Calculated properties

cubic Ru7Ni (Fm-3m, cubic) by r²SCAN => cell volume V (32 atoms) 424.9 Å³
monoclinic FeSi (C2/m, monoclinic) by PET-OMat-S (machine-learned potential) => cell volume V (16 atoms) 194.1 Å³, volume per atom 12.13 Å³
2H-CdI2 by rev-vdW-DF2 => cell volume V (3 atoms) 108.2 Å³, volume per atom 36.05 Å³
orthorhombic La2Pd5Zn5 (Pmmm, orthorhombic) by r²SCAN => cell volume V 217.0 Å³, number of atoms in the cell 12
orthorhombic VO2 (Imma, orthorhombic) by GGA-PBE => cell volume V 192.3 Å³, number of formula units Z 4
Zr3RuZn2 (P4/mmm) by GGA-PBEsol => cell volume V 105.1 Å³, number of atoms in the cell 6
hexagonal Hf2Zr3VN6 (P-62m, hexagonal) by HSE => cell volume V (Z = 1) 136.5 Å³
TlHgF3 (Pm-3m) by r²SCAN (remark: doubtful: two programs disagree under PBEsol) => cell volume V 93.40 Å³, number of atoms in the cell 5, volume per atom 18.68 Å³
trigonal TiTa2Si2C5 (P3m1, trigonal) by AM05 => cell volume V 122.7 Å³, number of atoms in the cell 10
V4InC2As (P-6m2) by r²SCAN+D3(BJ)-ATM => cell volume V 99.19 Å³, number of formula units Z 1, volume per atom 12.40 Å³
ErVO4 (I41/amd) by DFT-LDA => cell volume V (Z = 4) 298.3 Å³, volume per atom 12.43 Å³
monoclinic (NH4)2Pd(C2O4)2·2H2O (P2_1/c, monoclinic) by r²SCAN+rVV10 => cell volume V (58 atoms) 522.0 Å³
monoclinic RaRhCuH6 (P2_1/c, monoclinic) by r²SCAN+rVV10 => cell volume V (36 atoms) 393.5 Å³
monoclinic Li4CuTeO6 (C2/m, monoclinic) by r²SCAN => cell volume V (24 atoms) 221.8 Å³
cubic YScCoRu (F-43m, cubic) by r²SCAN => cell volume V (16 atoms) 285.6 Å³, volume per atom 17.85 Å³
Na2ZnGe (Cmcm) by r²SCAN+rVV10 => cell volume V 359.4 Å³, number of formula units Z 4
monoclinic Hg2AuS2F (C2, monoclinic) by r²SCAN+D4 => cell volume V (24 atoms) 529.4 Å³
shandite Ni3Sn2S2 by GGA-PBEsol => cell volume V (hexagonal axes) 331.8 Å³, number of formula units Z 3
Sc3AlB4 (P-6m2) by r²SCAN => cell volume V 101.8 Å³, number of formula units Z 1
HfZr2TiO8 (P2/m) by GGA-PBEsol => cell volume V 124.2 Å³, number of formula units Z 1
In2Al4N3As3 (P3m1) by DFT-LDA => cell volume V (12 atoms) 209.4 Å³
triclinic Ag2Hg2Sc2TeS5 (P1, triclinic) by HSE => cell volume V 315.5 Å³, number of formula units Z 1
ScGaSi2 (P-3m1) by SevenNet-l3i5 (machine-learned potential) => cell volume V 147.3 Å³, number of atoms in the cell 8
orthorhombic InAlO2 (Pna2_1, orthorhombic) by HSE => cell volume V (16 atoms) 236.2 Å³